Computed values

[DFT-r2SCAN] Cs2AgYF6 (Fm-3m, No. 225): volume per atom = 19.6 Å³ per atom
[DFT-HSE06] V2CSb (P63/mmc): volume per atom = 13.3 Å³ per atom
[PET-OMat-S (machine-learned potential)] Zr4CrN5 (R-3m, No. 166): volume per atom = 11.4 Å³ per atom
[DFT-r2SCAN] Sc5Ga3 (C2/m, No. 12): volume per atom = 20.9 Å³ per atom